Computed values

Crystal  Symmetry  Method  Highest spin moment in any atom-centred sphere [μ_B]  Energy difference E_non-AM − E_AM between the most stable non-altermagnetic and altermagnetic orders [meV per magnetic atom]
CrAlNiO4  P4_122  r²SCAN+U  2.43  -2.9